[r2SCAN+rVV10] RbYZnS3 [Cmcm]: STH level depth = 0.83 eV, EST (hole) = 0.10 eV